## CaAg2Ga3 [P6/mmm]
PET-MAD-S 1.6 (machine-learned potential) results
formation energy: -0.28 eV/atom

## Cl₆Co₂Hg [C2/c]
r2SCAN+U+rVV10 results
formation energy: -0.89 eV/atom

## Cu2CdIn2Se5 [Cm]
SevenNet-l3i5 (machine-learned potential) results
formation energy: -0.47 eV/atom

## CuPt₂Zr [Pmmn]
r²SCAN results
formation energy: -0.90 eV/atom

## CoFe₂ [Cmmm]
DFT-LDA results
formation energy: 0.03 eV/atom

## Cs₂S₃Ti [Cmcm]
r2SCAN+rVV10 results
formation energy: -1.66 eV/atom

## Cd₂Se₃TeZn₂ [C2]
r²SCAN results
formation energy: -0.73 eV/atom

## O₄PtSn [Pnma]
r²SCAN results
formation energy: -1.14 eV/atom

## LiO₁₂Os₃Tl₂ [R-3m]
r²SCAN results
formation energy: -1.10 eV/atom

## Cd2Si2PSbAs2 [C2]
HSE results
formation energy: -0.16 eV/atom

## AsCTaTi [P6₃mc]
r²SCAN results
formation energy: -0.90 eV/atom

## Ca4S3 [R-3m]
r2SCAN+rVV10 results
formation energy: -2.09 eV/atom